Computed values

We ran r²SCAN on TaAs in F-43m, #216 and found that its unit-cell volume (8 atoms) is 191.5 Å³. When Ba5AgBi3 in P63/mcm, #193 is calculated with r2SCAN+rVV10, the volume of the conventional unit cell is 723.2 Å³ and the number of atoms in the cell is 18. When CdAu2Sn in F-43m, #216 is calculated with PET-OMat-S (machine-learned potential), the unit-cell volume is 339.2 Å³, the number of formula units Z is 4 and the volume per atom is 21.20 Å³. We ran PET-OMAD-S (machine-learned potential) on AlB2-type ZrB2 and found that its volume of the conventional unit cell is 30.23 Å³ and its number of formula units Z is 1. When moncheite (PtTe2) is calculated with rev-vdW-DF2, the unit-cell volume is 75.26 Å³ and the number of formula units Z is 1. We ran r²SCAN on Y16Rh15Cd in Fm-3m, #225 and found that its unit cell volume is 2593 Å³ and its number of atoms in the cell is 128. When Ag7Sn in Fmmm, #69 is calculated with DFT-LDA, the conventional cell volume is 534.9 Å³, the number of formula units Z is 4 and the volume per atom is 16.71 Å³. We ran MACE-MPA-0 (machine-learned potential) on YScTi2O6 in P21/c and found that its conventional cell volume is 240.7 Å³ and its number of atoms in the cell is 20. When SrMg2N2 in P-3m1, #164 is calculated with r2SCAN+rVV10, the unit cell volume (Z = 1) is 71.15 Å³ and the volume per atom is 14.23 Å³. When K2NaLiTe2 in P-4m2, #115 is calculated with r²SCAN, the unit cell volume is 196.1 Å³ and the number of atoms in the cell is 6. We ran r²SCAN on Li2MnSiO4 in I-42m, #121 and found that its cell volume V (Z = 2) is 165.6 Å³. When W2S3Te in Imm2, #44 is calculated with PBE+D3(BJ), the volume of the conventional unit cell is 464.4 Å³ and the number of atoms in the cell is 24. When Mg2LiAlTe4 in I-42m is calculated with SevenNet-0 (machine-learned potential), the cell volume V (Z = 2) is 520.8 Å³ and the volume per atom is 32.55 Å³. We ran GGA-PBEsol on Ga6Se7 in P21/m and found that its cell volume (Z = 2) is 549.4 Å³. When P2SeS2O2 in C2/c, #15 is calculated with r2SCAN+D3(BJ), the unit cell volume (Z = 4) is 563.6 Å³ and the volume per atom is 20.13 Å³. We ran r2SCAN+D3(BJ)-ATM on NaAgTiF6 in P312, #149 and found that its unit-cell volume is 128.9 Å³, its number of atoms in the cell is 9 and its volume per atom is 14.32 Å³.